MoFePt2 in I4/mmm by r2SCAN -> volume of the unit cell 116.2 Å³, number of atoms in the cell 8
thallium(I) chloride in Cmmm by r²SCAN+rVV10 -> volume of the unit cell (12 atoms) 361.9 Å³, volume per atom 30.16 Å³
Al2Ga2PAs3 in F-43m by SCAN0 -> unit cell volume 1393 Å³, number of formula units Z 8, volume per atom 21.76 Å³
InAlN2 in Pna2_1 by r2SCAN -> cell volume V 203.7 Å³, number of atoms in the cell 16
zinc fluorosilicate in Fm-3m by SevenNet-0 (machine-learned potential) -> unit cell volume (32 atoms) 420.0 Å³
SrAu2In2 in P4/nmm by PBEsol -> volume of the unit cell 243.9 Å³, number of formula units Z 2
GaGe2Sb in I-42d by r²SCAN+rVV10 -> volume of the unit cell (Z = 4) 411.0 Å³
CsNdZnSe3 in Cmcm by r²SCAN+rVV10 -> unit cell volume 747.6 Å³, number of atoms in the cell 24
LiYS2 in R-3m by PBEsol -> unit-cell volume (hexagonal axes) 235.4 Å³, number of atoms in the cell 12
Al2InGa3As6 in Cm by r2SCAN -> volume of the conventional unit cell 568.7 Å³, number of formula units Z 2
UCu2Si2 in P4/nmm by PBEsol -> conventional cell volume (Z = 2) 152.0 Å³
CsLa3O5 in R3m by r2SCAN -> volume of the conventional unit cell (hexagonal axes) 512.5 Å³, number of formula units Z 3, volume per atom 18.98 Å³
aluminum nitride in P-6m2 by rev-vdW-DF2 -> volume of the unit cell (4 atoms) 47.53 Å³, volume per atom 11.88 Å³
Nb2MoCo6Al3 in P4/mmm by PBEsol -> unit cell volume (12 atoms) 146.6 Å³
CdSc2O4 in R3m by MACE-MPA-0 (machine-learned potential) -> conventional cell volume (hexagonal axes) 582.4 Å³, number of atoms in the cell 42, volume per atom 13.87 Å³
Sr2Ni2Ge2N in C2/m by r2SCAN -> unit-cell volume 269.2 Å³, number of formula units Z 2
BaReN3 in R3m by r2SCAN -> unit cell volume (hexagonal axes, Z = 3) 212.7 Å³
MgPd2Ag in Fm-3m by MS1 -> unit cell volume (16 atoms) 250.7 Å³
SrZn2AlGe in C2 by r2SCAN -> volume of the conventional unit cell 200.9 Å³, number of formula units Z 2
Li3LaAg4 in Im-3m by PET-OMAD-S (machine-learned potential) -> unit-cell volume 316.3 Å³, number of formula units Z 2
Zr5Au4Al in P4/mmm by r2SCAN -> unit-cell volume (10 atoms) 194.6 Å³, volume per atom 19.46 Å³
SrPb2SnTe4 in R-3m by r²SCAN+rVV10 -> unit cell volume (hexagonal axes, Z = 3) 825.8 Å³
Co2Pd3Pt4 in C2/m by EAM (force field) -> cell volume V 251.2 Å³, number of formula units Z 2, volume per atom 13.96 Å³
Li3PSeS3 in Cm by SevenNet-0+D3(BJ) (machine-learned potential) -> unit cell volume 308.1 Å³, number of atoms in the cell 16, volume per atom 19.26 Å³
CdZnSiTe4 in I-4 by HSEsol -> cell volume (14 atoms) 441.1 Å³
C2F6S in P21/m by rVV10 -> cell volume V 244.2 Å³, number of atoms in the cell 18
Os3IrB4 in P-6m2 by r2SCAN -> unit cell volume 83.20 Å³, number of formula units Z 1
Dy4Os7Sn6 in Im-3m by r2SCAN -> volume of the conventional unit cell (Z = 2) 659.6 Å³
ZrGe3O8 in Cmmm by r2SCAN -> unit cell volume 244.8 Å³, number of atoms in the cell 24
YSc3Al3N7 in R3m by PET-OMAD-S (machine-learned potential) -> cell volume V (hexagonal axes, 42 atoms) 434.5 Å³, volume per atom 10.34 Å³
KYSn2O6 in I-42m by PBEsol -> volume of the conventional unit cell 253.8 Å³, number of formula units Z 2, volume per atom 12.69 Å³
B2 VMn by SevenNet-l3i5 (machine-learned potential) -> unit cell volume (2 atoms) 23.77 Å³, volume per atom 11.88 Å³